How well do first-principles methods describe Be2C (Fm-3m)?

Heat capacity at 300 K
- measured: 43.3 J/(mol K) (heat capacity, 298 K)
- calculated, a learned potential, quasi-harmonic to first order, at constant pressure, on a structure that the potential relaxed and DFT didn't: 38.7 J/(K mol Be2C)

Thermal expansion at 300 K
- measured: 10 10⁻⁶/K (mean from room temperature to an upper limit between 540 and 980 C)
- measured: 10.4 10⁻⁶/K (298 to 1073 K)
- measured: 10.5 10⁻⁶/K (293 to 973 K, mean)
- calculated, a learned potential, quasi-harmonic to first order, on a structure that the potential relaxed and DFT didn't: 6.9 10⁻⁶/K